crystal, symmetry, method, result
tetragonal Cs3GeF7, P4/mbm, r2SCAN, distance to the convex hull 0.0 meV atom⁻¹; atomisation energy per atom 4.09 eV per atom; crystal density 4.60 g cm⁻³
Na2USe4, Cmmm, r²SCAN+rVV10, distance to the convex hull 132 meV atom⁻¹; atomisation energy per atom 3.91 eV per atom; crystal density 4.92 g cm⁻³; formation energy per atom including spin-orbit coupling -1.211 eV per atom
triclinic Ba3As2O6, P-1, r2SCAN, distance to the convex hull 0.0 meV atom⁻¹; atomisation energy per atom 5.08 eV per atom; crystal density 5.26 g cm⁻³
CsBiBeS3, P21/m, r²SCAN+rVV10, distance to the convex hull 60 meV atom⁻¹; atomisation energy per atom 3.72 eV per atom; crystal density 4.42 g cm⁻³; formation energy per atom including spin-orbit coupling -0.920 eV per atom
trigonal CsGa(SeO4)2, P-3, r2SCAN, distance to the convex hull 0.0 meV atom⁻¹; atomisation energy per atom 3.85 eV per atom; crystal density 4.15 g cm⁻³
orthorhombic BaLa2Te4, Cmcm, r²SCAN+rVV10, distance to the convex hull 46 meV atom⁻¹; atomisation energy per atom 4.87 eV per atom; crystal density 5.58 g cm⁻³; formation energy per atom including spin-orbit coupling -1.906 eV per atom
monoclinic Cs2RbPuCl6, P2_1/c, r²SCAN+rVV10, distance to the convex hull 23 meV atom⁻¹; atomisation energy per atom 3.82 eV per atom; crystal density 3.69 g cm⁻³; formation energy per atom including spin-orbit coupling -2.416 eV per atom
Tl2ICl, R3m, r²SCAN+rVV10, distance to the convex hull 46 meV atom⁻¹; atomisation energy per atom 2.79 eV per atom; crystal density 6.47 g cm⁻³; formation energy per atom including spin-orbit coupling -0.838 eV per atom
triclinic RaFe2(PO4)2, P-1, r²SCAN+U, distance to the convex hull 0.0 meV atom⁻¹; crystal density 5.23 g cm⁻³; formation energy per atom including spin-orbit coupling -2.518 eV per atom
orthorhombic C5H5ClN4, Cmce, r²SCAN+rVV10, distance to the convex hull 263 meV atom⁻¹; atomisation energy per atom 4.78 eV per atom; crystal density 1.58 g cm⁻³
monoclinic InNb(PO4)2, C2/m, r2SCAN, distance to the convex hull 78 meV atom⁻¹; atomisation energy per atom 5.55 eV per atom; crystal density 3.50 g cm⁻³
K2SrCeTe4, P2/m, r²SCAN+rVV10, distance to the convex hull 43 meV atom⁻¹; atomisation energy per atom 3.82 eV per atom; crystal density 4.49 g cm⁻³; formation energy per atom including spin-orbit coupling -1.556 eV per atom